| compound | space group | functional | valence-band Fröhlich constant | polaron binding energy Ep (holes) [meV] | polaron effective mass mp* (holes) [m0] | mean polar LO phonon energy [meV] |
|---|---|---|---|---|---|---|
| Sr2AlSbTe5 | Cmc21 | r2SCAN+rVV10 and r2SCAN | 1.32 | 20 | 0.46 | 15 |